First-principles data

r2SCAN+rVV10 with HSE06 band edges gives Fm-3m Fe3Al(100) on Fd-3m Co3O4(100), fit 2 (remark: this method failed a lab check: a barrier's change between two metals on one substrate) an n-type barrier height of 1.42 eV and a p-type barrier height of 1.78 eV.

r²SCAN gives a crystalline Ir3Ni gate on Al2O3 (remark: a learned potential made the glass; this method failed its lab check) an effective work function of 5.066 eV.

r2SCAN shifted to the HSE06 gap predicts that ZnBeS2 (P-4m2, No. 115) has an energy at which direct absorption first reaches 1 per micrometre of 4.58 eV, a computed blueshift of the absorption onset from the bandgap of 0.46 eV, an energy at which direct absorption first reaches 10 per micrometre of 5.35 eV, an optical absorption coefficient for vertical transitions at a wavelength of 589 nm of 0.00 per μm and an ideal PCE at 0.5 μm absorber thickness (direct transitions only) of 0.0 %.

r²SCAN predicts that La2Pd2Al (Immm, No. 71) has an imaginary dielectric function ε_2 (interband only) at 0.5 eV of 51, an imaginary dielectric function ε_2 (interband only) at 0.75 eV of 46, an imaginary dielectric function ε_2 (interband only) at 1 eV of 36, an imaginary dielectric function ε_2 (interband only) at 1.25 eV of 30, an imaginary dielectric function ε_2 (interband only) at 1.5 eV of 25 and an imaginary dielectric function ε_2 (interband only) at 2 eV of 17.

r2SCAN+U predicts that Cr2O(PO4) (C2/c, No. 15) has a density of 3.99 g/cm³ and an energy above the convex hull of competing phases of 40 meV/atom.

r2SCAN+rVV10 gives Fr2NaBiI6 (Fm-3m, No. 225) a highest I NQR frequency of 179 MHz.

r2SCAN+U predicts that BaCaFeF7 (P2/c) (at 300 K) has a median mean free path of heat-carrying phonons of 3.5 nm, a median v_g (heat carriers) of 1.9 km/s and a median relaxation time of heat-carrying phonons of 1.8 ps.

r²SCAN predicts that Y5ZrZn6 (Cmmm, No. 65) has an electric field gradient V_zz at Zr of -1.78 ×10²¹ V/m², an asymmetry parameter of the electric field gradient at Zr of 0.50, a magnitude of the Zr quadrupole coupling constant of 7.57 MHz and a highest Zr NQR frequency of 2.18 MHz.